DFT results

| compound | experiment | functional | density [g/cm³] | energy above competing phases [meV/atom] | cohesive energy [eV/atom] |
|---|---|---|---|---|---|
| rock salt NaBr | density = 3.2 g/cm³ (cubic, 298 K), cohesive energy = 3.04 eV per atom (NaCl structure) | r²SCAN | 3.25 | -449 | 3.01 |